crystal	symmetry	method	450 nm reflectance [%]	550 nm reflectance [%]	633 nm reflectance [%]	650 nm reflectance [%]
Y9Mg5Ni4	P4/mmm	r2SCAN meta-GGA	51	48	52	52
CaLa3Zn2	Pmc2_1	r2SCAN meta-GGA	61	64	64	63
Sc3Ga2Al4	C2/m	r2SCAN meta-GGA	51	49	55	56
Ba5InBr5	C2/m	r²SCAN+rVV10	15	18	22	22
LaHf2Ir2	I4/mmm	r2SCAN meta-GGA	43	50	54	54
ScPd5Zn2	I4/mmm	r2SCAN meta-GGA	61	53	52	53
CaNi2Sb2	I4/mmm	r2SCAN meta-GGA	34	49	48	47
La2AgAu3Ge4	P-4m2	r2SCAN meta-GGA	53	54	53	53
BaSrPt2As2	P-3m1	r²SCAN+rVV10	37	43	57	58
La2AgGa3	Fmmm	r2SCAN meta-GGA	45	46	47	47
Ca3Zn2Bi4	C2/m	r²SCAN+rVV10	50	48	45	43
BaRhGe3	I4mm	r2SCAN meta-GGA	47	41	57	59
Zn2In2Bi	P4/mbm	r2SCAN meta-GGA	82	82	83	83
IrIn6Ge2	P-62m	r2SCAN meta-GGA	70	70	70	70
La3Ru8P8	P4/mmm	r2SCAN meta-GGA	45	46	44	44
Pt3P2	C2/c	r2SCAN meta-GGA	52	55	54	54
La5Co2Al3	Cmcm	r2SCAN meta-GGA	54	58	58	58
CaCu4Ga8	I4/mmm	r2SCAN meta-GGA	72	74	75	76
UNiRuPt	Pmmm	r2SCAN meta-GGA	56	54	55	54
PdAu	Pmma	r2SCAN meta-GGA	51	55	59	59
Ta5Cu	Cmmm	r2SCAN meta-GGA	52	57	62	63
TlCu2Se2	I4/mmm	r2SCAN meta-GGA	30	32	28	27
BaMgIn2	R-3m	r2SCAN meta-GGA	59	49	56	57
CaMg7Ag5	Imm2	r2SCAN meta-GGA	70	82	86	87
Ca2NiPt3Al4	P-4m2	r2SCAN meta-GGA	60	64	66	68
HfIr2Pt	P4/mmm	r2SCAN meta-GGA	51	44	50	52
Ca2LaAu3	P4/mmm	r2SCAN meta-GGA	27	59	70	70
LaYAl2	Amm2	r2SCAN meta-GGA	51	48	49	49
HfTa3N6	P2_1/m	r2SCAN meta-GGA	38	32	29	28
SrLa4Se5	C2/m	r²SCAN+rVV10	11	21	20	23
CaLa2Ga3	P4/mmm	r2SCAN meta-GGA	60	66	65	64
Ca2Ir3AgSn4	P-4m2	r2SCAN meta-GGA	43	53	61	64